[r²SCAN with independent particles and G0W0's gap] ZrNbO3N (P2_1/c, #14), gap: G0W0, wavelength: 589, thickness: 500: spread of the onset of absorption between polarisations = 0.24 eV, absorption coefficient at 589 nm = 0.00 per μm, limiting solar efficiency of a film 500 nm thick = 2.9 %, electronic permittivity by independent particles = 6.39, Abbe number = 14.3